Simulation summary

## InSr₃ (Fm3̄m)
r2SCAN meta-GGA results
net moment per formula unit: 0.00 μB

## Li2SrAs2 (C2/m)
HSEsol results
net moment per formula unit: 0.00 μB

## Ti12PtAl3 (P4/mmm)
r2SCAN meta-GGA results
net moment per formula unit: 0.00 μB

## SiC₇ (P4̄3m)
r2SCAN meta-GGA results
net moment per formula unit: 0.00 μB

## Co₅Hf (Cmmm)
revTPSS results
net moment per formula unit: 6.17 μB

## Y3As2Se (Immm)
r²SCAN+rVV10 results
net moment per formula unit: 0.00 μB

## V₂CaO₄ (I4₁/a)
r2SCAN meta-GGA results
net moment per formula unit: 4.00 μB

## MgTe (F-43m)
r²SCAN+rVV10 results
net moment per formula unit: 0.00 μB

## Ni₃CrS₄ (P4̄3m)
GGA-PBEsol results
net moment per formula unit: 0.03 μB

## KTl2Np3S8 (R3m)
r²SCAN+rVV10 results
net moment per formula unit: 8.00 μB

## W₃Sc₂N₆ (P6₃/mcm)
r2SCAN meta-GGA results
net moment per formula unit: 0.00 μB

## CdAg₂Cs₂ (R3̄m)
r2SCAN meta-GGA results
net moment per formula unit: 0.00 μB

## Mn₂PdCo₃ (P3m1)
GGA-PBEsol results
remark: another spin order may be lower
net moment per formula unit: 5.28 μB

## Cu₆GdO₈I (Fm3̄m)
r²SCAN+U results
remark: the magnetic order is undecided
net moment per formula unit: 3.00 μB

## SnLa₂S₅ (Pbam)
r²SCAN+rVV10 results
net moment per formula unit: 0.00 μB

## Al₃Ti₂Zr (Cmmm)
r2SCAN meta-GGA results
net moment per formula unit: 0.00 μB

## Al₉Fe₂Ba (P6/mmm)
r2SCAN meta-GGA results
net moment per formula unit: 0.00 μB

## VOsNa₂O₆ (R3)
r²SCAN+U results
remark: the magnetic order is undecided
net moment per formula unit: 3.0 μB

## NbTa₂Sb₅O₁₆ (P1̄)
r2SCAN meta-GGA results
net moment per formula unit: 0.00 μB

## HgPtPd₄Gd₂ (Pmmm)
r2SCAN meta-GGA results
net moment per formula unit: 0.00 μB

## Al2TiO5 (Pnnm)
r2SCAN meta-GGA results
net moment per formula unit: 0.00 μB

## Y2C3 (I-43d)
r2SCAN meta-GGA results
net moment per formula unit: 0.00 μB

## MnSrO₃ (P6₃/mmc)
GGA-PBEsol results
remark: not the ground state
net moment per formula unit: 2.99 μB

## V₅La₂Ba₃O₁₅ (P4/mmm)
r2SCAN meta-GGA results
remark: the magnetic order is undecided
net moment per formula unit: 0.00 μB